First-principles data

Pt4Si [I4/mcm]
functional: r²SCAN
total spin moment per formula unit: 0.00 μB

BaSrNiF6 [P3m1]
functional: LDA+U
remark: another spin order may be lower
total spin moment per formula unit: 2.00 μB

ReAlSi [Fmm2]
functional: r²SCAN
total spin moment per formula unit: 0.00 μB

Cs2Ti2Si2O9 [P-3m1]
functional: r²SCAN
total spin moment per formula unit: 0.00 μB

Y3CoC4 [Immm]
functional: r²SCAN
total spin moment per formula unit: 0.00 μB

MnIr2Ge [Fm-3m]
functional: GGA-PBEsol
remark: another spin order may be lower
total spin moment per formula unit: 4.95 μB

CdTh6Te5 [P4/mmm]
functional: r²SCAN+rVV10
total spin moment per formula unit: 0.00 μB

Ti63Fe [Fmm2]
functional: GGA-PBEsol
total spin moment per formula unit: 0.00 μB